DFT results

Calculations on Ag2CaSiS4 [No. 23] with r2SCAN yield a band center of the strongest IR absorption of 504 1/cm, an integrated molar absorption coefficient of the strongest IR band of 600 km/mol, an IR intensity summed over all modes of 2907 km/mol and a maximum polar LO phonon wavenumber of 534 1/cm.

Calculations on Cu2LuO4 [No. 15] with r2SCAN and PBEsol+U yield a band center of the strongest IR absorption of 594 1/cm, an integrated molar absorption coefficient of the strongest IR band of 710 km/mol, an IR intensity summed over all modes of 3508 km/mol and a maximum polar LO phonon wavenumber of 664 1/cm.

With r2SCAN+U and HSE06, we obtain for Ca3Fe3SbSi2O14 [P321] a band center of the strongest IR absorption of 849 1/cm, an integrated molar absorption coefficient of the strongest IR band of 2720 km/mol, an IR intensity summed over all modes of 17014 km/mol and a maximum polar LO phonon wavenumber of 1018 1/cm.

With r2SCAN+rVV10 and r2SCAN, we obtain for TiP2S6 [No. 146] a band center of the strongest IR absorption of 564 1/cm, an integrated molar absorption coefficient of the strongest IR band of 2095 km/mol, an IR intensity summed over all modes of 5482 km/mol and a maximum polar LO phonon wavenumber of 599 1/cm.

Calculations on NbTaCu6Se8 [No. 216] with r2SCAN yield a band center of the strongest IR absorption of 281 1/cm, an integrated molar absorption coefficient of the strongest IR band of 200 km/mol, an IR intensity summed over all modes of 421 km/mol and a maximum polar LO phonon wavenumber of 321 1/cm.

Calculations on CrYS3 [No. 62] with r2SCAN and HSE06 yield a band center of the strongest IR absorption of 256 1/cm, an integrated molar absorption coefficient of the strongest IR band of 407 km/mol, an IR intensity summed over all modes of 2665 km/mol and a maximum polar LO phonon wavenumber of 380 1/cm.

Calculations on V2YbK3O8 [No. 164] with r2SCAN and HSE06 yield a band center of the strongest IR absorption of 757 1/cm, an integrated molar absorption coefficient of the strongest IR band of 6661 km/mol, an IR intensity summed over all modes of 11218 km/mol and a maximum polar LO phonon wavenumber of 1013 1/cm.

With r2SCAN+rVV10 and r2SCAN, we obtain for SrTlPS4 [No. 62] a band center of the strongest IR absorption of 567 1/cm, an integrated molar absorption coefficient of the strongest IR band of 440 km/mol, an IR intensity summed over all modes of 2035 km/mol and a maximum polar LO phonon wavenumber of 590 1/cm.

Calculations on La2O2Te [No. 139] with r2SCAN yield a band center of the strongest IR absorption of 293 1/cm, an integrated molar absorption coefficient of the strongest IR band of 2848 km/mol, an IR intensity summed over all modes of 4493 km/mol and a maximum polar LO phonon wavenumber of 522 1/cm.

Calculations on BiY3S6 [No. 11] with r2SCAN yield a band center of the strongest IR absorption of 162 1/cm, an integrated molar absorption coefficient of the strongest IR band of 1435 km/mol, an IR intensity summed over all modes of 6695 km/mol and a maximum polar LO phonon wavenumber of 349 1/cm.

With r2SCAN and HSE06, we obtain for MgAgF4 [No. 14] a band center of the strongest IR absorption of 420 1/cm, an integrated molar absorption coefficient of the strongest IR band of 269 km/mol, an IR intensity summed over all modes of 1652 km/mol and a maximum polar LO phonon wavenumber of 608 1/cm.

Calculations on ZrCu2Se2S [No. 12] with r2SCAN yield a band center of the strongest IR absorption of 277 1/cm, an integrated molar absorption coefficient of the strongest IR band of 567 km/mol, an IR intensity summed over all modes of 1355 km/mol and a maximum polar LO phonon wavenumber of 339 1/cm.

With r2SCAN and HSE06, we obtain for RuPdF6 [No. 148] a band center of the strongest IR absorption of 545 1/cm, an integrated molar absorption coefficient of the strongest IR band of 1498 km/mol, an IR intensity summed over all modes of 2690 km/mol and a maximum polar LO phonon wavenumber of 663 1/cm.

With r2SCAN+U and HSE06, we obtain for LiFeSi2O6 [C2/c] a band center of the strongest IR absorption of 869 1/cm, an integrated molar absorption coefficient of the strongest IR band of 1624 km/mol, an IR intensity summed over all modes of 8688 km/mol and a maximum polar LO phonon wavenumber of 1179 1/cm.

With r2SCAN, we obtain for K2B6H6 [No. 225] a band center of the strongest IR absorption of 2548 1/cm, an integrated molar absorption coefficient of the strongest IR band of 1372 km/mol, an IR intensity summed over all modes of 1804 km/mol and a maximum polar LO phonon wavenumber of 2558 1/cm.

With r2SCAN+U and HSE06, we obtain for CrAlInF6 [No. 5] a band center of the strongest IR absorption of 581 1/cm, an integrated molar absorption coefficient of the strongest IR band of 510 km/mol, an IR intensity summed over all modes of 2735 km/mol and a maximum polar LO phonon wavenumber of 658 1/cm.